{"compound": "CdZnSn2Sb4", "space_group": "I-4m2", "method": "r²SCAN+rVV10", "unit cell volume [Å³]": 422.6, "number of atoms in the cell": 16, "volume per atom [Å³]": 26.41}
{"compound": "RuLaGe", "space_group": "Cmcm, #63", "method": "r2SCAN meta-GGA", "unit cell volume (12 atoms) [Å³]": 266.5}
{"compound": "Zn2CuBa", "space_group": "R3m, #160", "method": "MACE-MPA-0 (machine-learned potential)", "unit cell volume (hexagonal axes) [Å³]": 292.1, "number of formula units Z": 3}
{"compound": "CdZn2BeSe4", "space_group": "P-42m, #111", "method": "MACE-MPA-0 (machine-learned potential)", "unit cell volume (Z = 1) [Å³]": 187.7}
{"compound": "2H-ZnSe", "method": "r2SCAN meta-GGA", "unit cell volume [Å³]": 91.02, "number of formula units Z": 2, "volume per atom [Å³]": 22.76}
{"compound": "Mn3Fe3Ge2", "space_group": "P-6m2", "method": "r2SCAN meta-GGA", "unit cell volume (8 atoms) [Å³]": 104.2}
{"compound": "Ta4C3", "space_group": "P63/mmc", "method": "r2SCAN meta-GGA", "unit cell volume (Z = 2) [Å³]": 173.9, "volume per atom [Å³]": 12.42}
{"compound": "C8H10BrNO", "space_group": "P-1, #2", "method": "r²SCAN+rVV10", "unit cell volume (42 atoms) [Å³]": 396.5}
{"compound": "NpU2N6", "space_group": "C2/m, #12", "method": "r2SCAN meta-GGA", "unit cell volume (Z = 2) [Å³]": 219.2}
{"compound": "Al4Cu2Ti", "space_group": "R3m, #160", "method": "DFT (PBEsol)", "unit cell volume (hexagonal axes, 21 atoms) [Å³]": 309.1}
{"compound": "AlCr3N2", "space_group": "P63/mmc, #194", "method": "SevenNet-l3i5 (machine-learned potential)", "unit cell volume (12 atoms) [Å³]": 129.2}
{"compound": "TiGd3C", "space_group": "Pm-3m, #221", "method": "SevenNet-0 (machine-learned potential)", "unit cell volume [Å³]": 125.5, "number of formula units Z": 1}
{"compound": "AuCo4Tb", "space_group": "F-43m, #216", "method": "PET-OMat-S (machine-learned potential)", "unit cell volume [Å³]": 345.7, "number of formula units Z": 4, "volume per atom [Å³]": 14.40}
{"compound": "Fe2ErB2C", "space_group": "I4/mmm, #139", "method": "r2SCAN meta-GGA", "unit cell volume (12 atoms) [Å³]": 133.1}
{"compound": "NbV2C2", "space_group": "C2/c, #15", "method": "r2SCAN meta-GGA", "unit cell volume (20 atoms) [Å³]": 224.0, "volume per atom [Å³]": 11.20}
{"compound": "AuGd", "space_group": "Pnma, #62", "method": "r2SCAN meta-GGA", "unit cell volume [Å³]": 195.9, "number of atoms in the cell": 8}